We ran r²SCAN on CsNdTi2O6 (space group P4/mmm, no. 123) (remark: 4f moments left out) and found that its total magnetic moment is 0.00 μB/formula unit. We ran r2SCAN+rVV10 on potassium tetrafluorochlorate (space group I4/mcm, no. 140) and found that its total magnetic moment is 0.00 μB/formula unit. We ran r2SCAN+D3(BJ) on W2TiS2Se2Te2 (space group P3m1, no. 156) (remark: another spin order may be lower) and found that its total magnetic moment is 1.21 μB/formula unit. We ran r2SCAN+rVV10 on RbNi3O6 (space group C2/m, no. 12) (remark: the magnetic order is undecided) and found that its total magnetic moment is 0.00 μB/formula unit. When Rb7N12Se (space group R-3, no. 148) is calculated with r²SCAN, the total magnetic moment is 5.0 μB/formula unit. When NaLi3Ba2As3 (space group P-62m, no. 189) is calculated with r2SCAN+rVV10, the total magnetic moment is 0.00 μB/formula unit. When Cs2TlMnCl6 (space group R-3m, no. 166) is calculated with PBE+U, the total magnetic moment is 0.00 μB/formula unit. When LaThPSe3 (space group Pc, no. 7) is calculated with r2SCAN+rVV10, the total magnetic moment is 0.00 μB/formula unit. We ran r²SCAN on Mn2FeCoNi (space group Cmmm, no. 65) and found that its total magnetic moment is 0.00 μB/formula unit. When MnFeAu2 (space group Fm-3m) is calculated with r2SCAN+rVV10, the total magnetic moment is 0.00 μB/formula unit. We ran r2SCANh on BaSrO2 (space group R-3m, no. 166) and found that its total magnetic moment is 0.00 μB/formula unit. When MnNi2Al3 (space group P4/mmm, no. 123) is calculated with HSE12, the total magnetic moment is 3.34 μB/formula unit. We ran r²SCAN on HfMn3P2 (space group I4mm, no. 107) (remark: another spin order may be lower) and found that its total magnetic moment is 7.82 μB/formula unit. When Ba3Fe2SnO9 (space group P-3m1, no. 164) is calculated with BLYP, the total magnetic moment is 7.98 μB/formula unit. We ran r²SCAN on HgCd4S5 (space group R3m) and found that its total magnetic moment is 0.00 μB/formula unit. When RuCo2GeSi2 (space group Amm2, no. 38) is calculated with GGA-PBEsol (remark: another spin order may be lower), the total magnetic moment is 1.35 μB/formula unit. We ran r²SCAN on Hf9Re3PtSi (space group P63/mmc) and found that its total magnetic moment is 0.00 μB/formula unit. We ran r2SCAN+rVV10 on LaGe (space group Pnma) (remark: the magnetic order is undecided) and found that its total magnetic moment is 0.00 μB/formula unit. We ran r²SCAN on ZrMo2O8 (space group P-3m1) and found that its total magnetic moment is 0.00 μB/formula unit. We ran r2SCAN+rVV10 on VTaSe4 (space group Cmmm, no. 65) (remark: another spin order may be lower) and found that its total magnetic moment is 1.83 μB/formula unit. We ran r²SCAN on AgTiWO6 (space group C2/c, no. 15) and found that its total magnetic moment is 0.00 μB/formula unit. We ran r²SCAN on Gd2CdO4 (space group Fd-3m, no. 227) and found that its total magnetic moment is 0.00 μB/formula unit. We ran TM on CoPt8 (space group I4/mmm) and found that its total magnetic moment is 3.59 μB/formula unit. When HfBi6Te2 (space group P-3m1) is calculated with r2SCAN+rVV10, the total magnetic moment is 0.00 μB/formula unit.